Q: What does PET-OMat-S+D3(BJ) (machine-learned potential) give for Mg3WO6 in P21/c?
A: The unit cell volume (Z = 2) is 208.1 Å³.

Task: estimate the GFN1-xTB (tight binding) result for WTiSSe3 in P3m1.
Answer: unit cell volume 109.1 Å³ and number of atoms in the cell 6

Task: estimate the r²SCAN result for Gd2Ti3Ge4 in Pnma.
Answer: cell volume 685.8 Å³, number of formula units Z 4 and volume per atom 19.05 Å³

Task: estimate the GGA-PBEsol result for the thallium zinc fluoride Tl2ZnF4 in I4/mmm, #139.
Answer: cell volume (14 atoms) 231.4 Å³

Task: estimate the r²SCAN result for the nickel selenide NiSe in P4/nmm, #129.
Answer: volume of the conventional unit cell 74.16 Å³ and number of atoms in the cell 4

Q: What does r²SCAN give for Ca10Si6F in I-42m, #121?
A: The volume of the unit cell is 854.4 Å³ and the number of formula units Z is 2.

Q: What does r²SCAN+D3(BJ) give for H2Zn2O3 in P-3m1, #164?
A: The unit-cell volume is 59.58 Å³ and the number of atoms in the cell is 7.

Q: What does vdW-DF-cx give for SiSe in Cmcm, #63?
A: The conventional cell volume (64 atoms) is 1578 Å³ and the volume per atom is 24.65 Å³.

Task: estimate the r²SCAN result for LiMg2CoFeS5 in P1.
Answer: volume of the unit cell (10 atoms) 206.3 Å³

Task: estimate the r²SCAN+rVV10 result for La7AsP5 in Cmcm.
Answer: conventional cell volume (52 atoms) 1494 Å³ and volume per atom 28.74 Å³

Q: What does HSE give for Zr3Pt in Pm-3n?
A: The cell volume is 160.2 Å³ and the number of formula units Z is 2.

Q: What does r²SCAN+rVV10 give for zircon-type ScPO4 in I41/amd?
A: The volume of the unit cell (24 atoms) is 249.6 Å³ and the volume per atom is 10.40 Å³.